Simulation summary

| crystal | space group | method | result |
|---|---|---|---|
| Ca2BN2Cl | R-3m, rhombohedral | PET-OMAD-S (machine-learned potential) | cell volume V (hexagonal axes) 308.8 Å³; number of atoms in the cell 18 |
| NH4SiBr3 | R3m | r2SCAN+D4 | cell volume V (hexagonal axes, 27 atoms) 513.8 Å³; volume per atom 19.03 Å³ |
| Si4GeC3 | P-43m, cubic | r2SCAN | cell volume V (Z = 1) 101.2 Å³ |
| GaInSeTe | P4mm, tetragonal | PBEsol | cell volume V 92.39 Å³; number of formula units Z 1 |
| SnP2S6 | R3, rhombohedral | MS2 | cell volume V (hexagonal axes) 668.5 Å³; number of atoms in the cell 27 |
| alpha-CsPbI3 | Pm-3m | SevenNet-0+D3(BJ) (machine-learned potential) | cell volume V (5 atoms) 250.2 Å³ |
| ThBiO3 | C2/m, monoclinic | r2SCAN | cell volume V 338.4 Å³; number of atoms in the cell 20 |
| ZrCo2O6 | P-31m, trigonal | r2SCAN | cell volume V (9 atoms) 89.73 Å³ |
| Ta2O5 | Cmmm | SevenNet-l3i5 (machine-learned potential) | cell volume V (Z = 2) 198.1 Å³ |
| NbZrSe | P4/nmm, tetragonal | r2SCAN | cell volume V (6 atoms) 124.5 Å³ |
| GaAlMn6N2 | Fm-3m, cubic | PBEsol | cell volume V (40 atoms) 412.6 Å³ |
| Pd2Se2IBr3 | Pm | r2SCAN+rVV10 | cell volume V 202.3 Å³; number of formula units Z 1 |
| SnGe5 | I-4m2, tetragonal | PBEsol | cell volume V (12 atoms) 296.2 Å³; volume per atom 24.68 Å³ |
| La3Al5SnO14 | P321 | PBEsol | cell volume V 289.8 Å³; number of atoms in the cell 23; volume per atom 12.60 Å³ |
| In2S3 | Cc | r2SCAN | cell volume V (20 atoms) 537.3 Å³; volume per atom 26.86 Å³ |
| Pb2SSe | P4/mmm | revPBE | cell volume V (4 atoms) 118.7 Å³ |
| AlInCu2S4 | I-42m, tetragonal | PBE0 | cell volume V 319.3 Å³; number of atoms in the cell 16; volume per atom 19.96 Å³ |
| Bi2RhMg | P-3m1, trigonal | r2SCAN | cell volume V 95.84 Å³; number of atoms in the cell 4 |
| CdI2-type manganous iodide | - | r2SCAN | cell volume V (Z = 1) 106.5 Å³; volume per atom 35.51 Å³ |
| Be3MgS2Te2 | R3m, rhombohedral | OFR2 | cell volume V (hexagonal axes) 488.6 Å³; number of formula units Z 3 |
| IrZn2K3O6 | C2/m, monoclinic | r2SCAN | cell volume V 307.4 Å³; number of atoms in the cell 24 |
| zinc blende copper monoiodide | - | LDA | cell volume V 207.8 Å³; number of formula units Z 4 |
| Al3In3PAs5 | P3m1, trigonal | r2SCAN | cell volume V (12 atoms) 301.5 Å³ |
| Sn3FeO2F10 | C2/m, monoclinic | PBE+U | cell volume V (32 atoms) 433.0 Å³ |
| Re2Mo2S5Se3 | Pm | PBE+D3(BJ) | cell volume V 214.6 Å³; number of formula units Z 1 |
| Ni3Ge2 | R-3m, rhombohedral | PBEsol | cell volume V (hexagonal axes, Z = 6) 385.0 Å³; volume per atom 12.83 Å³ |
| PtFe3 | I4/mmm, tetragonal | PBEsol | cell volume V (16 atoms) 198.7 Å³ |
| PdMgF4 | Cmmm, orthorhombic | r2SCAN | cell volume V 150.1 Å³; number of atoms in the cell 12 |
| ordered Zr0.5Ti0.5O2 | I-4m2, tetragonal | LDA | cell volume V 150.1 Å³; number of atoms in the cell 12; volume per atom 12.51 Å³ |
| SnInNb | P2_1/c, monoclinic | r2SCAN | cell volume V (Z = 8) 540.0 Å³ |
| PbNbS2 | P6_3/mmc, hexagonal | PET-OMAD-S (machine-learned potential) | cell volume V (8 atoms) 170.6 Å³ |
| Sn2K2S5 | C2/c, monoclinic | r2SCAN+rVV10 | cell volume V (36 atoms) 939.2 Å³ |